DFT results

## Li16Ta2ON8 (R-3), electrons
r2SCAN + SOC results
Seebeck coefficient at 900 K (doping 1e+18 per cm³): -700 μV/K
Seebeck coefficient at 900 K (doping 1e+19 per cm³): -502 μV/K
Seebeck coefficient at 900 K (doping 1e+20 per cm³): -305 μV/K
Seebeck coefficient at 900 K (doping 1e+21 per cm³): -119 μV/K

## YAgO2 (P6_3/mmc), electrons
HSE06 + SOC results
Seebeck coefficient at 900 K (doping 1e+18 per cm³): -589 μV/K
Seebeck coefficient at 900 K (doping 1e+19 per cm³): -391 μV/K
Seebeck coefficient at 900 K (doping 1e+20 per cm³): -202 μV/K

## Sr2ZrGeO6 (Fm-3m), electrons
HSE06 + SOC results
Seebeck coefficient at 900 K (doping 1e+18 per cm³): -749 μV/K
Seebeck coefficient at 900 K (doping 1e+19 per cm³): -551 μV/K
Seebeck coefficient at 900 K (doping 1e+20 per cm³): -355 μV/K
Seebeck coefficient at 900 K (doping 1e+21 per cm³): -176 μV/K

## Ru4Al3B2 (P4/mmm), electrons
r2SCAN + SOC results
remark: The undoped crystal's own electrons and holes change the coefficient by 10 μV/K or more up to 10²¹ per cm³ at 300 K, up to 10²¹ at 600 K and up to 10²¹ at 900 K, and the second set's often at heavier doping and lower temperature too. Those values, of which some even have their sign reversed, hang on the overlap, and on giving electrons and holes the same relaxation time. r2SCAN can close a real gap. HSE06 gives these bands no gap
Seebeck coefficient at 900 K (doping 1e+18 per cm³): 7 μV/K
Seebeck coefficient at 900 K (doping 1e+19 per cm³): 7 μV/K
Seebeck coefficient at 900 K (doping 1e+20 per cm³): 7 μV/K
Seebeck coefficient at 900 K (doping 1e+21 per cm³): 7 μV/K

## Cu2MgRh4S8 (R-3m), holes
r2SCAN + SOC results
remark: The undoped crystal's own electrons and holes change the coefficient by 10 μV/K or more up to 10¹⁸ per cm³ at 300 K, up to 10²⁰ at 600 K and up to 10²¹ at 900 K, and the second set's often at heavier doping and lower temperature too. Those values, of which some even have their sign reversed, hang on the gap, and on giving electrons and holes the same relaxation time. r2SCAN usually makes a gap too narrow. HSE06 gives these bands a gap of 0.98 eV
Seebeck coefficient at 900 K (doping 1e+18 per cm³): -174 μV/K
Seebeck coefficient at 900 K (doping 1e+19 per cm³): -164 μV/K
Seebeck coefficient at 900 K (doping 1e+20 per cm³): -33 μV/K
Seebeck coefficient at 900 K (doping 1e+21 per cm³): 198 μV/K

## Ba2YNbO6 (I4/m), electrons
HSE06 + SOC results
Seebeck coefficient at 900 K (doping 1e+18 per cm³): -770 μV/K
Seebeck coefficient at 900 K (doping 1e+19 per cm³): -571 μV/K
Seebeck coefficient at 900 K (doping 1e+20 per cm³): -373 μV/K
Seebeck coefficient at 900 K (doping 1e+21 per cm³): -178 μV/K

## SrAl2O(BO3)2 (R-3c), electrons
HSE06 + SOC results
Seebeck coefficient at 900 K (doping 1e+18 per cm³): -553 μV/K
Seebeck coefficient at 900 K (doping 1e+19 per cm³): -356 μV/K
Seebeck coefficient at 900 K (doping 1e+20 per cm³): -170 μV/K

## thorium nitride fluoride (R-3m), electrons
HSE06 + SOC results
Seebeck coefficient at 900 K (doping 1e+18 per cm³): -723 μV/K
Seebeck coefficient at 900 K (doping 1e+19 per cm³): -524 μV/K
Seebeck coefficient at 900 K (doping 1e+20 per cm³): -326 μV/K
Seebeck coefficient at 900 K (doping 1e+21 per cm³): -132 μV/K

## Ag2Al2SeS3 (C2), electrons
HSE06 + SOC results
Seebeck coefficient at 900 K (doping 1e+18 per cm³): -447 μV/K
Seebeck coefficient at 900 K (doping 1e+19 per cm³): -254 μV/K
Seebeck coefficient at 900 K (doping 1e+20 per cm³): -96 μV/K

## Ga2TiO5 (P2_1), holes
HSE06 + SOC results
Seebeck coefficient at 900 K (doping 1e+18 per cm³): 789 μV/K
Seebeck coefficient at 900 K (doping 1e+19 per cm³): 591 μV/K
Seebeck coefficient at 900 K (doping 1e+20 per cm³): 394 μV/K
Seebeck coefficient at 900 K (doping 1e+21 per cm³): 208 μV/K

## CsGa7 (R-3m), electrons
r2SCAN + SOC results
remark: The undoped crystal's own electrons and holes change the coefficient by 10 μV/K or more up to 10²¹ per cm³ at 300 K, up to 10²¹ at 600 K and up to 10²¹ at 900 K, and the second set's often at heavier doping and lower temperature too. Those values hang on the overlap, and on giving electrons and holes the same relaxation time. r2SCAN can close a real gap. HSE06 gives these bands no gap
Seebeck coefficient at 900 K (doping 1e+18 per cm³): -49 μV/K
Seebeck coefficient at 900 K (doping 1e+19 per cm³): -49 μV/K
Seebeck coefficient at 900 K (doping 1e+20 per cm³): -49 μV/K
Seebeck coefficient at 900 K (doping 1e+21 per cm³): -41 μV/K

## Mg2Cd3TeS4 (I-4m2), electrons
r2SCAN + SOC results
Seebeck coefficient at 900 K (doping 1e+18 per cm³): -432 μV/K
Seebeck coefficient at 900 K (doping 1e+19 per cm³): -240 μV/K
Seebeck coefficient at 900 K (doping 1e+20 per cm³): -89 μV/K